r2SCAN+rVV10 predicts that ZrMoO5 in P21/c has a unit-cell volume of 355.6 Å³ and a number of atoms in the cell of 28.